Computed values

compound  space group  method  remark  result
CaMoN3  C2/m  r2SCAN+SOC  The undoped crystal's own electrons and holes change the coefficient by 10 μV/K or more up to 10¹⁹ per cm³ at 900 K, and the second set's often at heavier doping and lower temperature too. Those values hang on the gap, and on giving electrons and holes the same relaxation time. r2SCAN usually makes a gap too narrow. HSE06 gives these bands a gap of 1.73 eV  undoped Seebeck coefficient at 600 K in the density-of-states scattering model 6 μV/K; undoped Seebeck coefficient at 900 K in the density-of-states scattering model 44 μV/K
tetragonal BaZnAsF  P4/nmm  r2SCAN+SOC  The undoped crystal's own electrons and holes change the coefficient by 10 μV/K or more up to 10¹⁸ per cm³ at 600 K and up to 10¹⁹ at 900 K, and the second set's often at heavier doping and lower temperature too. Those values, of which some even have their sign reversed, hang on the gap, and on giving electrons and holes the same relaxation time. r2SCAN usually makes a gap too narrow. HSE06 gives these bands a gap of 0.91 eV  undoped Seebeck coefficient at 300 K in the density-of-states scattering model -762 μV/K; undoped Seebeck coefficient at 600 K in the density-of-states scattering model -430 μV/K; undoped Seebeck coefficient at 900 K in the density-of-states scattering model -317 μV/K
CaAuP  P63/mmc  r2SCAN+SOC  The undoped crystal's own electrons and holes change the coefficient by 10 μV/K or more up to 10²⁰ per cm³ at 300 K, up to 10²⁰ at 600 K and up to 10²⁰ at 900 K, and the second set's often at heavier doping and lower temperature too. Those values, of which some even have their sign reversed, hang on the overlap, and on giving electrons and holes the same relaxation time. r2SCAN can close a real gap  undoped Seebeck coefficient at 300 K in the density-of-states scattering model 46 μV/K; undoped Seebeck coefficient at 600 K in the density-of-states scattering model 36 μV/K; undoped Seebeck coefficient at 900 K in the density-of-states scattering model 33 μV/K
ZrSe5  Cmcm  r2SCAN+SOC  The undoped crystal's own electrons and holes change the coefficient by 10 μV/K or more up to 10¹⁸ per cm³ at 300 K, up to 10¹⁹ at 600 K and up to 10²⁰ at 900 K, and the second set's often at heavier doping and lower temperature too. Those values, of which some even have their sign reversed, hang on the gap, and on giving electrons and holes the same relaxation time. r2SCAN usually makes a gap too narrow. HSE06 gives these bands a gap of 0.19 eV  undoped Seebeck coefficient at 300 K in the density-of-states scattering model -5 μV/K; undoped Seebeck coefficient at 600 K in the density-of-states scattering model 17 μV/K; undoped Seebeck coefficient at 900 K in the density-of-states scattering model 21 μV/K